Computed values

Formula  Symmetry  Method  Result
monoclinic RbVCl6  C2/m  r2SCAN  cell volume V 469.2 Å³; number of atoms in the cell 16
2H-WSe2  P63/mmc  GFN1-xTB (tight binding)  unit cell volume 113.1 Å³; number of formula units Z 2
ScGaO3  C2/c  PBEsol  volume of the unit cell (40 atoms) 469.2 Å³
orthorhombic GaVO4  Cmcm  HSE06  unit cell volume (24 atoms) 276.5 Å³
Ba2HgH6  I4/mmm  PET-OMAD-S (machine-learned potential)  unit cell volume (Z = 2) 257.5 Å³
monoclinic Ba2Sn2N3F3  Cm  PET-MAD-S 1.6 (machine-learned potential)  cell volume V (Z = 2) 331.4 Å³
monoclinic Sr(N3)Br  P21/m  r2SCAN  conventional cell volume 182.6 Å³; number of atoms in the cell 10
Bi2Cu7S7  R3m  r2SCAN  cell volume (hexagonal axes, Z = 3) 890.9 Å³
monoclinic La3Cu2Zn4  C2/m  r2SCAN  unit-cell volume 394.1 Å³; number of atoms in the cell 18; volume per atom 21.89 Å³
c-Zr3N4  -  optB88-vdW  volume of the conventional unit cell 311.6 Å³; number of atoms in the cell 28; volume per atom 11.13 Å³
NiPt2Cu3  Pmmm  EAM (force field)  unit cell volume 73.03 Å³; number of atoms in the cell 6; volume per atom 12.17 Å³
orthorhombic Y2Ir2Zn  Immm  PBEsol  volume of the conventional unit cell 194.3 Å³; number of atoms in the cell 10